* Ba₂ZnHfS₅ (Cmc2₁), n-type carriers: r²SCAN+SOC thermopower S with 1e+18 carriers/cm³ at 600 K -562 uV/K, thermopower S with 1e+19 carriers/cm³ at 600 K -364 uV/K, thermopower S with 1e+20 carriers/cm³ at 600 K -176 uV/K, thermopower S with 1e+21 carriers/cm³ at 600 K -37 uV/K
* NbV₃O₁₀ (P4̄m2), holes: HSE06+SOC thermopower S with 1e+18 carriers/cm³ at 600 K 688 uV/K, thermopower S with 1e+19 carriers/cm³ at 600 K 490 uV/K, thermopower S with 1e+20 carriers/cm³ at 600 K 294 uV/K, thermopower S with 1e+21 carriers/cm³ at 600 K 117 uV/K
* CaWO4 (I41/a), holes: HSE06+SOC thermopower S with 1e+18 carriers/cm³ at 600 K 808 uV/K, thermopower S with 1e+19 carriers/cm³ at 600 K 610 uV/K, thermopower S with 1e+20 carriers/cm³ at 600 K 412 uV/K, thermopower S with 1e+21 carriers/cm³ at 600 K 222 uV/K
* BaSb₂B₂O₇ (R32), n-type carriers: HSE06+SOC thermopower S with 1e+18 carriers/cm³ at 600 K -648 uV/K, thermopower S with 1e+19 carriers/cm³ at 600 K -450 uV/K, thermopower S with 1e+20 carriers/cm³ at 600 K -252 uV/K, thermopower S with 1e+21 carriers/cm³ at 600 K -71 uV/K
* SrSb₂O₄ (C2/m), holes: r²SCAN+SOC thermopower S with 1e+18 carriers/cm³ at 600 K 694 uV/K, thermopower S with 1e+19 carriers/cm³ at 600 K 496 uV/K, thermopower S with 1e+20 carriers/cm³ at 600 K 301 uV/K, thermopower S with 1e+21 carriers/cm³ at 600 K 140 uV/K
* Sr₃Ga₂N₄ (C2/c), n-type carriers: HSE06+SOC thermopower S with 1e+18 carriers/cm³ at 600 K -408 uV/K, thermopower S with 1e+19 carriers/cm³ at 600 K -217 uV/K, thermopower S with 1e+20 carriers/cm³ at 600 K -75 uV/K
* SrZn₂As₂ (P3̄m1), n-type carriers: r²SCAN+SOC (remark: The undoped crystal's own electrons and holes change the coefficient by 10 μV/K or more up to 10¹⁸ per cm³ at 900 K, and the second set's often at heavier doping and lower temperature too. Those values hang on the gap, and on giving electrons and holes the same relaxation time. r2SCAN usually makes a gap too narrow. HSE06 gives these bands a gap of 1.05 eV) thermopower S with 1e+18 carriers/cm³ at 600 K -468 uV/K, thermopower S with 1e+19 carriers/cm³ at 600 K -273 uV/K, thermopower S with 1e+20 carriers/cm³ at 600 K -102 uV/K, thermopower S with 1e+21 carriers/cm³ at 600 K -61 uV/K
* Zr(H₂PO₄)(PO₄)·2H₂O (P2₁), n-type carriers: HSE06+SOC (remark: The electrons are so heavy that they may hop rather than move in bands, which the calculation assumes) thermopower S with 1e+18 carriers/cm³ at 600 K -777 uV/K, thermopower S with 1e+19 carriers/cm³ at 600 K -579 uV/K, thermopower S with 1e+20 carriers/cm³ at 600 K -381 uV/K, thermopower S with 1e+21 carriers/cm³ at 600 K -188 uV/K
* Ag₄CdGe₂S₇ (Cc), n-type carriers: r²SCAN+SOC thermopower S with 1e+18 carriers/cm³ at 600 K -368 uV/K, thermopower S with 1e+19 carriers/cm³ at 600 K -183 uV/K, thermopower S with 1e+20 carriers/cm³ at 600 K -59 uV/K
* Sc4In2O9 (P-3c1), electrons: HSE06+SOC thermopower S with 1e+18 carriers/cm³ at 600 K -494 uV/K, thermopower S with 1e+19 carriers/cm³ at 600 K -298 uV/K, thermopower S with 1e+20 carriers/cm³ at 600 K -127 uV/K, thermopower S with 1e+21 carriers/cm³ at 600 K -44 uV/K
* SiS2-type BeI₂, n-type carriers: HSE06+SOC thermopower S with 1e+18 carriers/cm³ at 600 K -614 uV/K, thermopower S with 1e+19 carriers/cm³ at 600 K -416 uV/K, thermopower S with 1e+20 carriers/cm³ at 600 K -223 uV/K, thermopower S with 1e+21 carriers/cm³ at 600 K -75 uV/K
* Ag₂GaAlO₄ (I4̄), holes: HSE06+SOC thermopower S with 1e+18 carriers/cm³ at 600 K 830 uV/K, thermopower S with 1e+19 carriers/cm³ at 600 K 632 uV/K, thermopower S with 1e+20 carriers/cm³ at 600 K 434 uV/K, thermopower S with 1e+21 carriers/cm³ at 600 K 236 uV/K